Calculated properties

HISS run on ZrCuAl (space group Imma) finished: unit-cell volume (Z = 4) = 196.5 Å³
PBEsol run on GaAl3P2Sb2 (space group Cm) finished: volume of the conventional unit cell = 390.5 Å³, number of formula units Z = 2
r2SCAN run on CaCrMnP2 (space group I-4m2) (remark: doubtful: it relaxed to a cell whose proportions differ from the given one's by over 8%) finished: volume of the conventional unit cell (10 atoms) = 166.2 Å³
PBE+U run on SrCo4O7 (space group C2/c) finished: unit cell volume = 694.6 Å³, number of atoms in the cell = 48
r2SCAN run on SrCa2Si6 (space group C2/m) finished: cell volume V (18 atoms) = 398.2 Å³, volume per atom = 22.12 Å³
PBE run on V2NbN3 (space group P-62m) finished: cell volume V (12 atoms) = 122.9 Å³
PET-OMat-S (machine-learned potential) run on V8MoWAl2 (space group I4/mmm) finished: volume of the unit cell = 340.2 Å³, number of formula units Z = 2
MACE-MPA-0 (machine-learned potential) run on Y2AuZn (space group P4/mmm) finished: unit cell volume = 93.12 Å³, number of formula units Z = 1
PET-MAD-S 1.6 (machine-learned potential) run on Mg3Au (space group P63/mmc) finished: unit cell volume (8 atoms) = 158.9 Å³
HSE06 run on Sc4Y4As4Bi3Sb (space group R3m) finished: cell volume V (hexagonal axes) = 1218 Å³, number of formula units Z = 3, volume per atom = 25.38 Å³
r2SCAN+rVV10 run on TcIrB4 (space group P21/m) finished: unit cell volume = 109.8 Å³, number of formula units Z = 2, volume per atom = 9.150 Å³
vdW-DF-cx run on SrMn2As2 (space group P-3m1) finished: unit cell volume (5 atoms) = 107.6 Å³
rev-vdW-DF2 run on GaAlS3 (space group Cmc21) finished: volume of the conventional unit cell (20 atoms) = 393.4 Å³, volume per atom = 19.67 Å³
PBEsol run on Rb2Cd2PBi (space group P4mm) finished: conventional cell volume = 184.8 Å³, number of formula units Z = 1
PET-OMAD-S (machine-learned potential) run on Ti4IrRh (space group P4/mmm) finished: conventional cell volume (6 atoms) = 89.12 Å³
PBEsol run on ScMoMnCo (space group P4mm) finished: unit cell volume = 55.35 Å³, number of formula units Z = 1, volume per atom = 13.84 Å³